Computed values

copper(II) uranate (space group P2$_{1}$/c, No. 14) was studied in r2SCAN, where its Pugh ratio (K/G) equals 2.57, its P-wave velocity V$_{P}$ equals 4.84 km/s, its shear-wave speed c$_{s}$ equals 2.45 km/s, its Debye velocity equals 2.74 km/s, its θ$_{Debye}$ equals 346 K and its lower limit of lattice thermal conductivity equals 0.97 W/mK.

SnTi$_{2}$Ca$_{2}$O$_{8}$ (space group C2/m, No. 12) was studied in r2SCAN, where its Pugh ratio (K/G) equals 2.99, its P-wave velocity V$_{P}$ equals 6.74 km/s, its shear-wave speed c$_{s}$ equals 3.24 km/s, its Debye velocity equals 3.65 km/s, its θ$_{Debye}$ equals 463 K and its lower limit of lattice thermal conductivity equals 1.3 W/mK.

Within r2SCAN, Sc2(SeO3)3 (space group P63/m) is found to have a Pugh ratio (K/G) of 1.61, a P-wave velocity V$_{P}$ of 3.26 km/s, a shear-wave speed c$_{s}$ of 1.90 km/s, a Debye velocity of 2.10 km/s, a θ$_{Debye}$ of 249 K and a lower limit of lattice thermal conductivity of 0.62 W/mK.

monoclinic trirutile Ta$_{2}$CrO$_{6}$ was studied in r2SCAN+U, where its Pugh ratio (K/G) equals 2.06, its P-wave velocity V$_{P}$ equals 5.88 km/s, its shear-wave speed c$_{s}$ equals 3.19 km/s, its Debye velocity equals 3.56 km/s, its θ$_{Debye}$ equals 468 K and its lower limit of lattice thermal conductivity equals 1.3 W/mK.

Y8CAs3Te4 (space group R-3m) was studied in r2SCAN+rVV10 (remark: metallic, and in good metals electrons carry most of the heat), where its Pugh ratio (K/G) equals 1.53, its P-wave velocity V$_{P}$ equals 4.99 km/s, its shear-wave speed c$_{s}$ equals 2.95 km/s, its Debye velocity equals 3.27 km/s, its θ$_{Debye}$ equals 330 K and its lower limit of lattice thermal conductivity equals 0.70 W/mK.

Ca2Fe3O8 (space group P-1) was studied in r2SCAN+U, where its Pugh ratio (K/G) equals 2.50, its P-wave velocity V$_{P}$ equals 6.83 km/s, its shear-wave speed c$_{s}$ equals 3.49 km/s, its Debye velocity equals 3.91 km/s, its θ$_{Debye}$ equals 511 K and its lower limit of lattice thermal conductivity equals 1.5 W/mK.

platinum ditelluride (space group Cmcm, No. 63) was studied in r2SCAN+rVV10 (remark: metallic, and in good metals electrons carry most of the heat), where its Pugh ratio (K/G) equals 1.74, its P-wave velocity V$_{P}$ equals 3.46 km/s, its shear-wave speed c$_{s}$ equals 1.97 km/s, its Debye velocity equals 2.19 km/s, its θ$_{Debye}$ equals 224 K and its lower limit of lattice thermal conductivity equals 0.48 W/mK.

Within r2SCAN+rVV10, C16H23NO8 (space group P1) is found to have a Pugh ratio (K/G) of 2.42, a P-wave velocity V$_{P}$ of 3.57 km/s, a shear-wave speed c$_{s}$ of 1.85 km/s, a Debye velocity of 2.07 km/s, a θ$_{Debye}$ of 302 K and a lower limit of lattice thermal conductivity of 0.98 W/mK.